{"formula": "AuIn", "sg": "Pm-3m", "xc": "SCAN", "unit cell volume [Å³]": 40.18, "number of atoms in the cell": 2}
{"formula": "Ba2O6SbTb", "sg": "Fm-3m", "xc": "r²SCAN", "volume of the conventional unit cell (Z = 4) [Å³]": 604.8, "volume per atom [Å³]": 15.12}